When Cu2MnPd9 [P4/mmm] is calculated with r2SCAN meta-GGA, the energy above the convex hull is 11 meV atom⁻¹, the cohesive energy (E_coh) is 4.16 eV per atom, the DOS at the Fermi level is 0.85 per eV per atom, the γ_band is 24.0 mJ/(mol K²) and the volumetric mass density is 10.97 g/cm^3.

We ran r2SCAN meta-GGA on NiRh2Ru [P4/mmm] and found that its energy above the convex hull is 44 meV atom⁻¹, its cohesive energy (E_coh) is 5.42 eV per atom, its DOS at the Fermi level is 1.06 per eV per atom, its γ_band is 9.96 mJ/(mol K²) and its volumetric mass density is 11.69 g/cm^3.

We ran r2SCAN meta-GGA on MgZr2 [C2/m] and found that its energy above the convex hull is 31 meV atom⁻¹, its cohesive energy (E_coh) is 4.35 eV per atom, its DOS at the Fermi level is 0.84 per eV per atom, its γ_band is 5.97 mJ/(mol K²) and its volumetric mass density is 5.00 g/cm^3.

We ran r2SCAN meta-GGA on Bi2Ti [Fddd] and found that its energy above the convex hull is 2 meV atom⁻¹, its cohesive energy (E_coh) is 3.24 eV per atom, its DOS at the Fermi level is 0.40 per eV per atom, its γ_band is 2.82 mJ/(mol K²), its volumetric mass density is 10.61 g/cm^3 and its formation enthalpy with spin-orbit coupling is -0.111 eV per atom.

We ran r2SCAN meta-GGA on Ge2LaNi2Zr [P-3m1] and found that its energy above the convex hull is 1 meV atom⁻¹, its cohesive energy (E_coh) is 5.26 eV per atom, its DOS at the Fermi level is 0.52 per eV per atom, its γ_band is 7.32 mJ/(mol K²) and its volumetric mass density is 7.42 g/cm^3.

When Ag2BaZn2 [P-1] is calculated with r2SCAN meta-GGA, the energy above the convex hull is 71 meV atom⁻¹, the cohesive energy (E_coh) is 2.32 eV per atom, the DOS at the Fermi level is 0.49 per eV per atom, the γ_band is 5.75 mJ/(mol K²) and the volumetric mass density is 6.66 g/cm^3.

We ran r2SCAN meta-GGA on Ta4NiP [I422] and found that its energy above the convex hull is 9 meV atom⁻¹, its cohesive energy (E_coh) is 7.27 eV per atom, its DOS at the Fermi level is 0.50 per eV per atom, its γ_band is 7.14 mJ/(mol K²), its volumetric mass density is 14.62 g/cm^3 and its formation enthalpy with spin-orbit coupling is -0.632 eV per atom.

We ran r2SCAN meta-GGA on Pt5Rh4V4 [I4/m] and found that its energy above the convex hull is 70 meV atom⁻¹, its cohesive energy (E_coh) is 5.77 eV per atom, its DOS at the Fermi level is 0.73 per eV per atom, its γ_band is 22.2 mJ/(mol K²), its volumetric mass density is 14.34 g/cm^3 and its formation enthalpy with spin-orbit coupling is -0.466 eV per atom.

When Y6PdAl [I4/mmm] is calculated with r2SCAN meta-GGA, the energy above the convex hull is 98 meV atom⁻¹, the cohesive energy (E_coh) is 4.32 eV per atom, the DOS at the Fermi level is 0.73 per eV per atom, the γ_band is 13.76 mJ/(mol K²) and the volumetric mass density is 4.88 g/cm^3.

When Al7Ce2Cu2La [R-3m] is calculated with r2SCAN meta-GGA, the energy above the convex hull is 0.0 meV atom⁻¹, the cohesive energy (E_coh) is 4.24 eV per atom, the DOS at the Fermi level is 0.62 per eV per atom, the γ_band is 17.5 mJ/(mol K²) and the volumetric mass density is 5.22 g/cm^3.

When CoSiY [P4/nmm] is calculated with r2SCAN meta-GGA, the energy above the convex hull is 0.0 meV atom⁻¹, the cohesive energy (E_coh) is 5.22 eV per atom, the DOS at the Fermi level is 0.45 per eV per atom, the γ_band is 3.18 mJ/(mol K²) and the volumetric mass density is 5.55 g/cm^3.

We ran r2SCAN meta-GGA on Cr5P3 [P63/mcm] and found that its energy above the convex hull is 103 meV atom⁻¹, its cohesive energy (E_coh) is 3.79 eV per atom, its DOS at the Fermi level is 0.61 per eV per atom, its γ_band is 11.52 mJ/(mol K²) and its volumetric mass density is 6.15 g/cm^3.

When LaSb2Sn [P4/mmm] is calculated with r2SCAN+rVV10, the energy above the convex hull is 107 meV atom⁻¹, the cohesive energy (E_coh) is 4.00 eV per atom, the DOS at the Fermi level is 0.57 per eV per atom, the γ_band is 5.36 mJ/(mol K²), the volumetric mass density is 7.47 g/cm^3 and the formation enthalpy with spin-orbit coupling is -0.677 eV per atom.

When Ag3F [P21/m] is calculated with r2SCAN meta-GGA, the energy above the convex hull is 59 meV atom⁻¹, the cohesive energy (E_coh) is 2.95 eV per atom, the DOS at the Fermi level is 0.17 per eV per atom, the γ_band is 1.60 mJ/(mol K²) and the volumetric mass density is 9.19 g/cm^3.

When La4Mg [R-3m] is calculated with r2SCAN meta-GGA, the energy above the convex hull is 56 meV atom⁻¹, the cohesive energy (E_coh) is 3.50 eV per atom, the DOS at the Fermi level is 1.48 per eV per atom, the γ_band is 17.45 mJ/(mol K²) and the volumetric mass density is 5.49 g/cm^3.

When Al3IrNi2Zr3 [P-62m] is calculated with r2SCAN meta-GGA, the energy above the convex hull is 46 meV atom⁻¹, the cohesive energy (E_coh) is 5.67 eV per atom, the DOS at the Fermi level is 0.65 per eV per atom, the γ_band is 13.77 mJ/(mol K²), the volumetric mass density is 7.43 g/cm^3 and the formation enthalpy with spin-orbit coupling is -0.750 eV per atom.